Simulation summary

Calculations on hexagonal close-packed Lu with r²SCAN yield a rms displacement along one axis at 298 K (Lu) of 0.089 Å.